First-principles data

[r2SCANh] La₃AuMo₆O₂₄ [P1, triclinic]: total spin moment = 0.00 μB/formula unit
[r2SCAN+rVV10] MoAl31Bi16P16 [C2] (remark: the magnetic order is undecided): total spin moment = 3.00 μB/formula unit
[r²SCAN] Mn₂Co₄B₃ [Pmma, orthorhombic]: total spin moment = 11.45 μB/formula unit
[optB86b-vdW] Rb₃O [P3̄m1, trigonal]: total spin moment = 0.00 μB/formula unit
[HSE] TiTaO₄ [I4₁md, tetragonal] (remark: other calculations of this phase find no net moment): total spin moment = 1.00 μB/formula unit
[r²SCAN] Ni₂GaSi₃ [R3m, rhombohedral]: total spin moment = 0.00 μB/formula unit
[r²SCAN] La₅AgS₈ [I4̄, tetragonal]: total spin moment = 0.00 μB/formula unit
[r²SCAN] CdAl₂ThO₆ [R32, rhombohedral]: total spin moment = 0.00 μB/formula unit
[DFT-LDA] Co₃Fe [Pm3̄m, cubic]: total spin moment = 6.11 μB/formula unit
[r2SCAN+rVV10] KInS2 [C2/c]: total spin moment = 0.00 μB/formula unit
[GGA-PBEsol] EuLi4P3 [P4/mmm] (remark: another spin order may be lower): total spin moment = 6.50 μB/formula unit
[r2SCAN+rVV10] CuSb [P6₃/mmc, hexagonal]: total spin moment = 0.00 μB/formula unit
[HSE] GaRuO₄ [P2₁2₁2, orthorhombic]: total spin moment = 0.00 μB/formula unit
[r²SCAN] Li₂Be₂SbAs [P4̄m2, tetragonal]: total spin moment = 0.00 μB/formula unit
[rev-vdW-DF2] ZrVSnSe₆ [P3m1, trigonal] (remark: another spin order may be lower): total spin moment = 1.11 μB/formula unit
[r2SCAN+rVV10] CsMgBi [P4/nmm, tetragonal]: total spin moment = 0.00 μB/formula unit
[r2SCAN+rVV10] Hg₃BeTe₂Cl₄ [Cc, monoclinic]: total spin moment = 0.00 μB/formula unit
[r²SCAN] LiHgPb₂ [P4/mmm, tetragonal]: total spin moment = 0.00 μB/formula unit
[LDA (VWN)] MnFePtPd [Cmmm, orthorhombic] (remark: another spin order may be lower): total spin moment = 6.96 μB/formula unit
[r2SCAN+U] Co₃(BO₃)(PO₄) [Cm, monoclinic]: total spin moment = 0.00 μB/formula unit
[HSE06+D3] Ag₂ZnSiTe₄ [I4̄, tetragonal]: total spin moment = 0.00 μB/formula unit
[r²SCAN] Lu₆Ge₄O₁₇ [P2/c, monoclinic]: total spin moment = 0.00 μB/formula unit
[r2SCAN+U] inverse spinel FeGa₂O₄ [Imma, orthorhombic]: total spin moment = 0.00 μB/formula unit
[r2SCAN+U] FePtInO₅ [P2/m, monoclinic]: total spin moment = 0.00 μB/formula unit
[HISS] SrOsF6 [R-3] (remark: another spin order may be lower): total spin moment = 2.0 μB/formula unit
[r2SCAN+rVV10] InGa₂P₃ [P3m1, trigonal]: total spin moment = 0.00 μB/formula unit
[r2SCAN+U] Fe2TiO4 [C2/m]: total spin moment = 8.00 μB/formula unit
[r²SCAN] MnBiAs₂ [Fd3̄m, cubic]: total spin moment = 4.03 μB/formula unit
[DFT-LDA] IrCo4 [C2/m] (remark: another spin order may be lower): total spin moment = 4.97 μB/formula unit
[PBE+U] Ca₇NiPt₂O₁₂ [R32, rhombohedral] (remark: another spin order may be lower): total spin moment = 2.00 μB/formula unit
[GGA-PBE] Sr₂BN₂Br [R3̄m, rhombohedral]: total spin moment = 0.00 μB/formula unit
[r2SCAN+rVV10] KSr₃N₆ [P4/nmm, tetragonal]: total spin moment = 0.00 μB/formula unit